DFT results

double perovskite Sr2CaTeO6, at 300 kelvin by DFT (r2SCAN) → wavenumber below which vibrational modes carry 50% of the heat current 57 1/cm, wavenumber below which vibrational modes carry 90% of the heat current 148 1/cm
Bi1 Co1 O6 Sb1 in #102, at 600 kelvin by r2SCAN+U → wavenumber below which vibrational modes carry 50% of the heat current 66 1/cm, wavenumber below which vibrational modes carry 90% of the heat current 160 1/cm
Y2Ti2O5Te2 in I4/mmm, at 600 K by r2SCAN+rVV10 → wavenumber below which vibrational modes carry 50% of the heat current 56 1/cm, wavenumber below which vibrational modes carry 90% of the heat current 319 1/cm
As1 P4 Y1 in #11, at 600 kelvin by DFT (r2SCAN) → wavenumber below which vibrational modes carry 50% of the heat current 60 1/cm, wavenumber below which vibrational modes carry 90% of the heat current 129 1/cm
Cr1 O5 Sb1 in #15, at 300 kelvin by r2SCAN+U → wavenumber below which vibrational modes carry 50% of the heat current 63 1/cm, wavenumber below which vibrational modes carry 90% of the heat current 150 1/cm
Pt1 Se2 in #166, at 300 kelvin by r2SCAN+rVV10 → wavenumber below which vibrational modes carry 50% of the heat current 71 1/cm, wavenumber below which vibrational modes carry 90% of the heat current 123 1/cm
ZnSnAsP in R3m, at 600 K by DFT (r2SCAN) → wavenumber below which vibrational modes carry 50% of the heat current 44 1/cm, wavenumber below which vibrational modes carry 90% of the heat current 88 1/cm